Simulation summary

Q: What does r²SCAN+U give for Mn2V3Sb(PO4)6 in P1?
A: The cell volume V is 449.3 Å³, the number of atoms in the cell is 36 and the volume per atom is 12.48 Å³.

Task: estimate the r²SCAN result for MgMnPt2 in Pmmm.
Answer: unit cell volume 60.67 Å³ and number of atoms in the cell 4

Q: What does SevenNet-l3i5 (machine-learned potential) give for monoclinic Ir2NiSi2 in C2/m?
A: The volume of the conventional unit cell (Z = 2) is 138.8 Å³ and the volume per atom is 13.88 Å³.

Task: estimate the r²SCAN result for Mg3VO4 in P2/c.
Answer: conventional cell volume (32 atoms) 301.1 Å³

Task: estimate the r²SCAN+D4 result for orthorhombic AcS2SeY in Pnma.
Answer: unit-cell volume 507.8 Å³ and number of atoms in the cell 20

Q: What does PBEsol give for Rb2ReF6 in P-3m1?
A: The unit cell volume is 148.1 Å³ and the number of formula units Z is 1.

Task: estimate the PBEsol result for rhombohedral AgIrS2 in R3m.
Answer: conventional cell volume (hexagonal axes, 12 atoms) 204.2 Å³

Task: estimate the PET-OMAD-S (machine-learned potential) result for hexagonal C2SiZr in P63mc.
Answer: cell volume (Z = 2) 105.8 Å³

Q: What does rev-vdW-DF2 give for monoclinic AuPTe2 in Pm?
A: The cell volume is 111.4 Å³, the number of formula units Z is 1 and the volume per atom is 27.84 Å³.

Q: What does RPBE give for epsilon-cobalt monosilicide?
A: The cell volume is 89.16 Å³ and the number of formula units Z is 4.

Task: estimate the r²SCAN result for trigonal BiGdO3 in P3m1.
Answer: unit cell volume 74.60 Å³ and number of formula units Z 1

Q: What does HSE06 give for orthorhombic SrSnO3 (strontium stannate) in Imma?
A: The unit cell volume (Z = 4) is 263.8 Å³ and the volume per atom is 13.19 Å³.